Q: What does r²SCAN give for V5WMo2 (Pbam)?
A: The bare Drude plasma energy is 4.12 eV, the smallest principal Drude plasma energy ħω_p is 3.90 eV, the energy of the lowest plasmon mode is 11.86 eV, the plasmonic quality factor −ε_1/ε_2 at 633 nm is 0.13, the solar energy absorption of an opaque layer is 34 % and the visible transmittance T_vis at a film thickness of 10 nm is 14 %.

Task: estimate the r²SCAN result for rhombohedral Ca3Pd8Au (R3m, no. 160).
Answer: bare Drude plasma energy 3.72 eV, smallest principal Drude plasma energy ħω_p 3.39 eV, energy of the lowest plasmon mode 9.15 eV, plasmonic quality factor −ε_1/ε_2 at 633 nm 0.42, solar energy absorption of an opaque layer 38 % and visible transmittance T_vis at a film thickness of 10 nm 31 %

Task: estimate the r²SCAN result for orthorhombic ZrCu6In6 (Immm, no. 71).
Answer: bare Drude plasma energy 4.81 eV, smallest principal Drude plasma energy ħω_p 4.62 eV, energy of the lowest plasmon mode 12.67 eV, solar energy absorption of an opaque layer 38 %, visible transmittance T_vis at a film thickness of 10 nm 16 % and width of the hyperbolic frequency range 0.00 eV

Task: estimate the r²SCAN result for orthorhombic Y2RhAuIn4 (Amm2, no. 38).
Answer: bare Drude plasma energy 3.65 eV, smallest principal Drude plasma energy ħω_p 2.80 eV, energy of the lowest plasmon mode 12.50 eV, plasmonic quality factor −ε_1/ε_2 at 633 nm 0.08, solar energy absorption of an opaque layer 44 % and visible transmittance T_vis at a film thickness of 10 nm 25 %

Q: What does r²SCAN give for tetragonal Ba2Au2In (P4/mbm, no. 127)?
A: The bare Drude plasma energy is 3.36 eV, the smallest principal Drude plasma energy ħω_p is 3.21 eV, the energy of the lowest plasmon mode is 8.63 eV, the plasmonic quality factor −ε_1/ε_2 at 633 nm is 0.12, the solar energy absorption of an opaque layer is 42 % and the visible transmittance T_vis at a film thickness of 10 nm is 39 %.

Task: estimate the r²SCAN result for tetragonal ZnGaAl2 (P4/mmm, no. 123).
Answer: bare Drude plasma energy 11.86 eV, smallest principal Drude plasma energy ħω_p 11.73 eV, energy of the lowest plasmon mode 14.96 eV, plasmonic quality factor −ε_1/ε_2 at 633 nm 1.8, solar energy absorption of an opaque layer 10 % and visible transmittance T_vis at a film thickness of 10 nm 7 %

Task: estimate the r²SCAN result for cubic Sc4Os7Ge6 (Im-3m, no. 229).
Answer: bare Drude plasma energy 2.43 eV, energy of the lowest plasmon mode 21.37 eV, solar energy absorption of an opaque layer 50 %, visible transmittance T_vis at a film thickness of 10 nm 25 % and average imaginary part of the interband relative permittivity (800–2500 nm) 24

Task: estimate the r²SCAN result for Hf2Ga3 (P4/m).
Answer: bare Drude plasma energy 3.99 eV, smallest principal Drude plasma energy ħω_p 3.41 eV, energy of the lowest plasmon mode 16.60 eV, solar energy absorption of an opaque layer 43 %, visible transmittance T_vis at a film thickness of 10 nm 20 % and width of the hyperbolic frequency range 0.00 eV

Task: estimate the r²SCAN result for orthorhombic Y7Rh2Te2 (Imm2, no. 44).
Answer: bare Drude plasma energy 1.30 eV, smallest principal Drude plasma energy ħω_p 0.83 eV, energy of the lowest plasmon mode 13.96 eV, plasmonic quality factor −ε_1/ε_2 at 633 nm 0.02, solar energy absorption of an opaque layer 51 % and visible transmittance T_vis at a film thickness of 10 nm 42 %

Task: estimate the r²SCAN result for hexagonal Nb3Rh2In3 (P-62m, no. 189).
Answer: bare Drude plasma energy 3.09 eV, smallest principal Drude plasma energy ħω_p 2.73 eV, energy of the lowest plasmon mode 14.23 eV, plasmonic quality factor −ε_1/ε_2 at 633 nm 0.07, solar energy absorption of an opaque layer 40 % and visible transmittance T_vis at a film thickness of 10 nm 21 %

Q: What does r²SCAN give for rhombohedral Ag6Ga2Al3 (R-3m, no. 166)?
A: The bare Drude plasma energy is 7.54 eV, the smallest principal Drude plasma energy ħω_p is 6.04 eV, the energy of the lowest plasmon mode is 9.67 eV, the plasmonic quality factor −ε_1/ε_2 at 633 nm is 1.2, the solar energy absorption of an opaque layer is 19 % and the visible transmittance T_vis at a film thickness of 10 nm is 20 %.

Task: estimate the r²SCAN result for tetragonal Li4CuZnGa2 (P-4m2, no. 115).
Answer: bare Drude plasma energy 7.36 eV, smallest principal Drude plasma energy ħω_p 7.11 eV, energy of the lowest plasmon mode 2.74 eV, width of the transparent window on the high-energy side of the plasmon 0.00 eV, plasmonic quality factor −ε_1/ε_2 at 633 nm 5.4 and solar energy absorption of an opaque layer 19 %

Q: What does r²SCAN give for monoclinic La2IrZn2 (C2/m, no. 12)?
A: The bare Drude plasma energy is 3.07 eV, the smallest principal Drude plasma energy ħω_p is 2.61 eV, the energy of the lowest plasmon mode is 12.35 eV, the plasmonic quality factor −ε_1/ε_2 at 633 nm is 0.42, the solar energy absorption of an opaque layer is 41 % and the visible transmittance T_vis at a film thickness of 10 nm is 35 %.

Q: What does r²SCAN give for orthorhombic La2Cu3Ge (Fmmm, no. 69)?
A: The bare Drude plasma energy is 2.90 eV, the smallest principal Drude plasma energy ħω_p is 2.47 eV, the energy of the lowest plasmon mode is 12.23 eV, the plasmonic quality factor −ε_1/ε_2 at 633 nm is 0.35, the solar energy absorption of an opaque layer is 42 % and the visible transmittance T_vis at a film thickness of 10 nm is 36 %.

Task: estimate the r²SCAN result for La3Ag2Ga (P4/mmm).
Answer: bare Drude plasma energy 3.63 eV, smallest principal Drude plasma energy ħω_p 3.22 eV, energy of the lowest plasmon mode 10.92 eV, plasmonic quality factor −ε_1/ε_2 at 633 nm 0.38, solar energy absorption of an opaque layer 39 % and visible transmittance T_vis at a film thickness of 10 nm 31 %

Q: What does r²SCAN give for orthorhombic Ca2Au3 (Immm, no. 71)?
A: The bare Drude plasma energy is 5.18 eV, the smallest principal Drude plasma energy ħω_p is 4.59 eV, the energy of the lowest plasmon mode is 8.18 eV, the plasmonic quality factor −ε_1/ε_2 at 633 nm is 0.94, the solar energy absorption of an opaque layer is 36 % and the visible transmittance T_vis at a film thickness of 10 nm is 46 %.

Task: estimate the r²SCAN result for tetragonal Zr8RhPd3 (P4/mmm, no. 123).
Answer: bare Drude plasma energy 3.97 eV, smallest principal Drude plasma energy ħω_p 3.00 eV, energy of the lowest plasmon mode 11.66 eV, plasmonic quality factor −ε_1/ε_2 at 633 nm 0.18, solar energy absorption of an opaque layer 38 % and visible transmittance T_vis at a film thickness of 10 nm 18 %

Q: What does r²SCAN give for tetragonal CrMn6SnN2 (P4/mmm, no. 123)?
A: The bare Drude plasma energy is 2.95 eV, the energy of the lowest plasmon mode is 14.63 eV, the solar energy absorption of an opaque layer is 47 %, the visible transmittance T_vis at a film thickness of 10 nm is 27 % and the average imaginary part of the interband relative permittivity (800–2500 nm) is 30.

Q: What does r²SCAN give for ScPd2InGa2 (P-3m1)?
A: The bare Drude plasma energy is 5.74 eV, the energy of the lowest plasmon mode is 12.85 eV, the plasmonic quality factor −ε_1/ε_2 at 633 nm is 0.66, the solar energy absorption of an opaque layer is 36 %, the visible transmittance T_vis at a film thickness of 10 nm is 35 % and the width of the hyperbolic frequency range is 0.00 eV.

Task: estimate the r²SCAN result for orthorhombic AuHfN (Pmmn, no. 59).
Answer: bare Drude plasma energy 4.16 eV, smallest principal Drude plasma energy ħω_p 2.13 eV, energy of the lowest plasmon mode 13.98 eV, plasmonic quality factor −ε_1/ε_2 at 633 nm 0.09 and solar energy absorption of an opaque layer 51 %

Task: estimate the r²SCAN result for monoclinic La3Pd2Sn4 (C2/m, no. 12).
Answer: bare Drude plasma energy 2.58 eV, smallest principal Drude plasma energy ħω_p 1.69 eV, energy of the lowest plasmon mode 12.43 eV, solar energy absorption of an opaque layer 50 %, visible transmittance T_vis at a film thickness of 10 nm 27 % and width of the hyperbolic frequency range 0.00 eV

Task: estimate the r²SCAN result for monoclinic Zr3Pd2Al4 (C2/m, no. 12).
Answer: bare Drude plasma energy 2.94 eV, smallest principal Drude plasma energy ħω_p 2.51 eV, energy of the lowest plasmon mode 15.58 eV, solar energy absorption of an opaque layer 46 %, visible transmittance T_vis at a film thickness of 10 nm 27 % and width of the hyperbolic frequency range 0.00 eV

Task: estimate the r²SCAN result for hexagonal Y3Cu4Ge2 (P-62m, no. 189).
Answer: bare Drude plasma energy 3.84 eV, smallest principal Drude plasma energy ħω_p 3.48 eV, energy of the lowest plasmon mode 14.52 eV, solar energy absorption of an opaque layer 50 %, visible transmittance T_vis at a film thickness of 10 nm 27 % and width of the hyperbolic frequency range 0.00 eV

Q: What does r²SCAN give for rhombohedral CuAu4Zn2Al (R-3m, no. 166)?
A: The bare Drude plasma energy is 8.72 eV, the smallest principal Drude plasma energy ħω_p is 8.32 eV, the plasmonic quality factor −ε_1/ε_2 at 633 nm is 0.88, the solar energy absorption of an opaque layer is 21 %, the visible transmittance T_vis at a film thickness of 10 nm is 27 % and the width of the hyperbolic frequency range is 0.00 eV.